- KSn₂Br₅(001) slab in No. 140, terminated by a half layer of Sn₂Br over 2 Br, from the bulk band edges: r2SCAN+rVV10 surface electron affinity 3.58 eV
- Ag₂Al₂SeS₃(201̄) slab in No. 5, terminated by S over Al, from the bulk band edges: HSE06 surface electron affinity 3.92 eV
- tripotassium hydrogen diselenate(201̄) slab in No. 15, terminated by a half layer of H over O, from the bulk band edges: r2SCAN surface electron affinity 2.83 eV
- AgCuAl₂Se₄(001) slab in No. 121, terminated by Cu (out of AgCu) over 2 Se, from the bulk band edges: HSE06 surface electron affinity 3.69 eV